compound  space group  case  theory  lattice contribution to the thermal conductivity parallel to a [W m⁻¹ K⁻¹]  lattice thermal conductivity along the b axis [W m⁻¹ K⁻¹]  c-axis phonon thermal conductivity kph [W m⁻¹ K⁻¹]
TbBi2O4I  P4/mmm  absolute temperature 300 K  r²SCAN  8.0  8.0  1.3